Compound & Symmetry & Method & Result \\
\hline
Cu₃Br₂I & I4/mmm & MACE-MPA-0 (machine-learned potential) & unit-cell volume 255.9 Å³; number of atoms in the cell 12; volume per atom 21.32 Å³ \\
Ga₂Ca & P6₃/mmc & DFT-r2SCAN & unit-cell volume 125.9 Å³; number of formula units Z 2; volume per atom 20.99 Å³ \\
Pb₃Ti₂ & Fdd2 & PET-OMat-S (machine-learned potential) & unit-cell volume 964.9 Å³; number of atoms in the cell 40; volume per atom 24.12 Å³ \\
LiSc2RuO6 & C2/m & SevenNet-l3i5 (machine-learned potential) & unit-cell volume 232.8 Å³; number of formula units Z 2 \\
PbCdAg₂ & Fm3̄m & DFT (LDA) & unit-cell volume 317.7 Å³; number of atoms in the cell 16; volume per atom 19.85 Å³ \\
IrRuGeSi & P4mm & r2SCAN+SOC & unit-cell volume (4 atoms) 53.97 Å³ \\
Mn3FeSn2F12 & C2 & SevenNet-l3i5 (machine-learned potential) & unit-cell volume (36 atoms) 563.5 Å³ \\
SnK₂GeCl₆ & Pm & PET-OMAD-S (machine-learned potential) & unit-cell volume 293.9 Å³; number of formula units Z 1 \\
orthorhombic indium vanadate & - & DFT-r2SCAN & unit-cell volume 326.6 Å³; number of formula units Z 4 \\
Ca₃SeO₆ & R3̄ & TM & unit-cell volume (hexagonal axes, 30 atoms) 368.4 Å³ \\
Zr₃NbO₈ & I4/mmm & DFT-r2SCAN & unit-cell volume (Z = 2) 259.4 Å³; volume per atom 10.81 Å³ \\
CdAg₂GeTe₃Se & Cm & DFT-r2SCAN & unit-cell volume (16 atoms) 491.2 Å³ \\
CuAgCaSi₂ & I4̄m2 & r2SCAN+SOC & unit-cell volume 175.8 Å³; number of atoms in the cell 10; volume per atom 17.58 Å³ \\
Sn4GePb3 & P3m1 & MACE-MPA-0 (machine-learned potential) & unit-cell volume 291.2 Å³; number of atoms in the cell 8 \\
GaMnSi & P4/nmm & DFT-r2SCAN & unit-cell volume 84.30 Å³; number of formula units Z 2; volume per atom 14.05 Å³ \\
B1 titanium carbide & - & DFT (LDA) & unit-cell volume 77.92 Å³; number of formula units Z 4; volume per atom 9.739 Å³ \\
TiWCo5CuAl4 & Pmmm & MACE-MPA-0 (machine-learned potential) & unit-cell volume 148.6 Å³; number of formula units Z 1 \\
SnMgSb₂ & I4̄2d & DFT-PBEsol & unit-cell volume (16 atoms) 549.6 Å³; volume per atom 34.35 Å³ \\
Cd₂Na₂AsP & P4̄m2 & DFT-HSE06 & unit-cell volume 135.3 Å³; number of atoms in the cell 6 \\
Ga2AlP2As & I-4m2 & DFT-PBEsol & unit-cell volume 252.7 Å³; number of atoms in the cell 12 \\
AgCd & Pm3̄m & SCAN & unit-cell volume 36.88 Å³; number of formula units Z 1; volume per atom 18.44 Å³ \\
Zn₂Pb₅Se₃Te₄ & Imm2 & DFT-r2SCAN & unit-cell volume (28 atoms) 843.7 Å³ \\
TiW8 & I4/mmm & PET-OMAD-S (machine-learned potential) & unit-cell volume (Z = 2) 282.0 Å³ \\
CsRbCd2SbAs & Imm2 & mBEEF & unit-cell volume 821.6 Å³; number of atoms in the cell 24; volume per atom 34.23 Å³ \\
3R-molybdenum diselenide & R3m & r2SCAN+D4 & unit-cell volume (hexagonal axes) 189.0 Å³; number of atoms in the cell 9 \\
Mo₂ZnMgN₄ & P3̄m1 & DFT-PBEsol & unit-cell volume 77.89 Å³; number of formula units Z 1 \\
SrGeS2O8 & R-3m & DFT-PBEsol & unit-cell volume (hexagonal axes, 36 atoms) 441.5 Å³; volume per atom 12.26 Å³ \\
NaH2PO4 & Fdd2 & r2SCAN+rVV10 & unit-cell volume 613.8 Å³; number of atoms in the cell 64; volume per atom 9.590 Å³ \\
Cd₃Hg₂Se₄Te & Imm2 & Stillinger-Weber (force field) & unit-cell volume 579.6 Å³; number of atoms in the cell 20 \\
Cd₂ZnPt₃Y₂ & Cm & PET-MAD-S 1.6 (machine-learned potential) & unit-cell volume (Z = 2) 321.3 Å³ \\
Na5Cr(PO4)2F2 & P-3 & r2SCAN+U & unit-cell volume 640.4 Å³; number of atoms in the cell 54 \\
VMnKF₆ & P312 & DFT-HSE06 & unit-cell volume (9 atoms) 147.3 Å³; volume per atom 16.36 Å³ \\